Computed values

[r²SCAN+rVV10] BaAgSb(10-12) on B4C(010): closest atomic contact across the interface = 2.19 Å
[GFN1-xTB (tight binding)] Ti2V2C3 [R3m], biaxially strained by +2% in the (0001) plane: volume = 10.1 Å³ per atom
[r2SCAN] ScHfRhPt [F-43m]: ⟨q_Bader⟩(Sc) = 1.63 e, ⟨q_Bader⟩(Hf) = 1.73 e, ⟨q_Bader⟩(Rh) = -1.44 e, ⟨q_Bader⟩(Pt) = -1.92 e
[r2SCAN] Sr2Au4InGa3 [P-4m2]: ω_p = 5.11 eV, RMS Fermi velocity = 7.47 ×10⁵ m/s, figure of merit ρ_0λ = 14.6 ×10⁻¹⁶ Ω m², smallest intraband plasma frequency = 3.55 eV, largest intraband plasma frequency = 5.73 eV, ρλ along the most favorable axis = 11.4 ×10⁻¹⁶ Ω m²
[r²SCAN+SOC] Bi2Se2S [Immm], p-type carriers (remark: The undoped crystal's own electrons and holes change the coefficient by 10 μV/K or more up to 10¹⁹ per cm³ at 300 K, up to 10²⁰ at 600 K and up to 10²⁰ at 900 K, and the second set's often at heavier doping and lower temperature too. Those values, of which some even have their sign reversed, hang on the gap, and on giving electrons and holes the same relaxation time. r2SCAN usually makes a gap too narrow. HSE06 gives these bands a gap of 0.10 eV): peak relaxation-time-normalized power factor at 300 K with S at least 100 μV K⁻¹ in absolute value = 21 ×10¹⁰ W/(m K² s)
[HSE06] o-HfO2 [Pca21], V_O–La_Hf center (remark: the host may rearrange around La_Hf(+2)): E_b (energy cost of separating the pair) for Fermi level at the host's own trapped hole's level = 0.59 eV
[r2SCAN] Mg8Cu [I4/mmm]: worst-axis resistivity scaling figure of merit ρ_0 × λ = 11.6 ×10⁻¹⁶ Ω m²
[rev-vdW-DF2] NbS2H, isolated sheet, bilayer, one layer rotated by 180°, S directly above S: interlayer binding energy of the bilayer = 0.229 J/m²